{"formula": "RbCoMnCl6", "sg": "P1", "xc": "r2SCAN+U+rVV10", "Bader partial charge averaged over Rb sites [e]": 0.89, "Bader partial charge averaged over Co sites [e]": 1.28, "Bader partial charge averaged over Mn sites [e]": 1.62, "Bader partial charge averaged over Cl sites [e]": -0.63}